formula & space group & case & theory & computed E_g [eV] \\
\hline
rhombohedral MnNpBr6 & R-3, no. 148 & - & r2SCAN+U & 1.52 \\
orthorhombic NaCoNp2O8 & Cmmm, no. 65 & - & DFT-HSE06 & 2.31 \\
tetragonal ZnInGaTe4 & I-4, no. 82 & - & DFT-HSE06 & 1.80 \\
monoclinic Sr3PbZr4(AsO4)8 & C2/m, no. 12 & spin-unpolarized & r2SCANh & 5.22 \\